DFT results

At the HSE06, on the structure from r2SCAN level, La3Ti2Ge4N11 (space group P4bm) shows an ε∞ (HSE06) of 5.64.